First-principles data

LDA predicts that Br₂Cl₄Cs₂S [I4/mmm] has a calculated band-gap energy of 1.54 eV.